First-principles data

## monoclinic InCsTe3 (P21/c)
mBJ results
calculated TB-mBJ bandgap: 1.65 eV

## rhombohedral AlBiO3 (R3c)
mBJ results
calculated TB-mBJ bandgap: 4.02 eV